DFT results

When Ba2HgO3 (space group R-3m) is calculated with r2SCAN+SOC, the depth of the split-off band below the valence-band maximum is 0.17 eV, the energy separation of the spin-split valence bands is 0.00 meV, the spin-splitting parameter α of the valence band is 0.00 eV Å, the magnitude of the conduction-band spin splitting is 0.00 meV and the spin-splitting parameter α of the conduction band is 0.00 eV Å.